Computed values

PET-OMAD-S (machine-learned potential) gives Ga3As2Sb (P3m1) (remark: without LO-TO splitting) a maximum zone-center phonon frequency (no LO-TO splitting) of 251 1/cm.
DFT (r2SCAN) predicts that MgBeCd$_4$Se$_2$Te$_4$ (C2, #5) (remark: without LO-TO splitting) has a maximum zone-center phonon frequency (no LO-TO splitting) of 407 1/cm.
DFT (r2SCAN) gives perovskite LaRhO$_3$ (remark: without LO-TO splitting) a maximum zone-center phonon frequency (no LO-TO splitting) of 604 1/cm.
DFT (r2SCAN) predicts that K2PbO2 (P-1) (remark: without LO-TO splitting) has a maximum zone-center phonon frequency (no LO-TO splitting) of 513 1/cm.